At the r²SCAN level, BaSiB2O6 in P1 shows a net magnetization of 0.0 Bohr magnetons per atom.

According to r²SCAN, DyPdBi in F-43m (remark: 4f moments left out) has a net magnetization of 0.0 Bohr magnetons per atom.

According to PBEsol, CdCNi3 in Pm-3m (fixed MgCNi3 cell) has a net magnetization of 0.0 Bohr magnetons per atom.

At the r²SCAN level, MnPd3 in P6_3/mmc shows a net magnetization of 1.3 Bohr magnetons per atom.